Calculated properties

Be3(AsO4)2·2H2O (space group C2/c) | DFT-r2SCAN | energy of formation -1.78 eV per atom
ZrNiSi2 (space group Cmcm) | DFT-PBEsol | energy of formation -0.84 eV per atom
cubic cadmium copper silicide (CdCuSi) (space group F-43m) | DFT-HSE06 (remark: doubtful: it includes the strain energy of another functional's geometry) | energy of formation 0.26 eV per atom
rhombohedral Mg-Rh-Cu compound Mg2RhCu3 (space group R-3m) | DFT-r2SCAN | energy of formation -0.22 eV per atom
monoclinic nickel thallium sulfide (NiTlS) (space group C2/m) | DFT-PBEsol | energy of formation -0.29 eV per atom
triclinic C24H18N6 (space group P-1) | r²SCAN+rVV10 | energy of formation 0.05 eV per atom
monoclinic AsB4N2P (space group Pm) | MACE-MPA-0 (machine-learned potential) | energy of formation -0.14 eV per atom
alpha-aluminium hydride | B3LYP | energy of formation -0.16 eV per atom [experiment: formation enthalpy = -11.4 kJ/mol (hexagonal, 298 K)]